Simulation summary

Within r²SCAN, AuAg3C4N4S4 in Pm is found to have a me* of 0.77 m₀. KBPO4F in Cc was studied in r²SCAN, where its me* equals 0.57 m₀. C15H15N5O4 in P-1 was studied in r2SCAN+rVV10, where its me* equals 19.00 m₀. K2GeI2Cl2 in I4/mmm was studied in r2SCAN+rVV10, where its me* equals 0.32 m₀. AlAuS2 in P6_3/mmc was studied in r²SCAN, where its me* equals 0.31 m₀. Within r2SCAN+rVV10, C7H6ClN5 in P2_1/c is found to have a me* of 4.30 m₀. GaB2N2P in I-4m2 was studied in DFT-LDA, where its me* equals 0.40 m₀. HgGeS3 in P-1 was studied in r2SCAN+rVV10, where its me* equals 0.81 m₀. VCrO3 in P1 was studied in r2SCAN+U, where its me* equals 9.80 m₀. Within DFT-LDA, CsRbS in F-43m is found to have a me* of 0.33 m₀. KDA (KH2AsO4) in I-42d was studied in r²SCAN, where its me* equals 0.54 m₀. LaCO in C2/m was studied in PBEsol+SOC, where its me* equals 1.46 m₀. Within r²SCAN, SnBr2I2 in C2/c is found to have a me* of 0.92 m₀. Mg2Zn3S2Te3 in R3m (-1% uniaxial strain along [1-100]) was studied in r²SCAN, where its me* equals 0.23 m₀. Within r²SCAN, Ni3Tl2S4 in Fmmm is found to have a me* of 0.63 m₀. Within r²SCAN, SnBe2SiAs4 in I-4 is found to have a me* of 0.34 m₀. RbMnICl2 in P21/m was studied in r2SCAN+U+rVV10, where its me* equals 9.40 m₀. PbSnGe3Si3 in Pm was studied in HSE (remark: doubtful: the gap is so narrow that the bands may be inverted), where its me* equals 0.05 m₀. Within r2SCAN+rVV10, C20H30N8O8 in P-1 is found to have a me* of 22.00 m₀. Within r2SCAN+U, Ce2CsCl6 in P-31m is found to have a me* of 8.80 m₀. C13H16O4S in P2_1 was studied in r2SCAN+rVV10, where its me* equals 6.30 m₀. K2Tl2CdF6 in C2/m was studied in r²SCAN, where its me* equals 0.69 m₀. Cd4HgS5 in I-4 was studied in HSE, where its me* equals 0.15 m₀. Al5P3Sb2 in R3m was studied in HSE, where its me* equals 0.35 m₀. MoRb2O4 in Pnma was studied in r²SCAN, where its me* equals 10.00 m₀. SnCaSr2S4 in P2/m was studied in r2SCAN+rVV10, where its me* equals 0.46 m₀. Within r²SCAN, Ag2S2O7 in C2/m is found to have a me* of 0.47 m₀. Within r²SCAN, Ca3H5Br in Cmcm is found to have a me* of 0.77 m₀. BaErCuTe2Se in Cmcm was studied in r2SCAN+rVV10, where its me* equals 0.45 m₀. AlP2O6F in C2/c was studied in r²SCAN, where its me* equals 0.54 m₀. Within r²SCAN, CuP3O9 in Cc is found to have a me* of 8.60 m₀. AgBa2LiSb2 in P-6m2 was studied in mTASK (remark: doubtful), where its me* equals 0.36 m₀.